Crystal	Space group	Theory	Result
Pd12Cu3Al	P4/mmm, #123	r2SCAN	energy above hull 27 meV/atom; cohesive energy 4.23 eV/atom; states at Fermi level 1.05 per eV per atom; unenhanced Sommerfeld coefficient 39.4 mJ/(mol K²); density 10.91 g/cm³
BaInTeO6	P312, #149	r2SCAN	energy above hull 121 meV/atom; cohesive energy 4.34 eV/atom; states at Fermi level 0.68 per eV per atom; unenhanced Sommerfeld coefficient 14.40 mJ/(mol K²); density 5.38 g/cm³; formation energy with spin-orbit coupling -1.689 eV/atom
MoPd2Au2	P-3m1	r2SCAN	energy above hull 71 meV/atom; cohesive energy 4.15 eV/atom; states at Fermi level 0.85 per eV per atom; unenhanced Sommerfeld coefficient 10.00 mJ/(mol K²); density 14.5 g/cm³; formation energy with spin-orbit coupling -0.019 eV/atom
Mg3Au2Ga	Immm	r2SCAN	energy above hull 52 meV/atom; cohesive energy 2.90 eV/atom; states at Fermi level 0.30 per eV per atom; unenhanced Sommerfeld coefficient 4.20 mJ/(mol K²); density 7.82 g/cm³; formation energy with spin-orbit coupling -0.439 eV/atom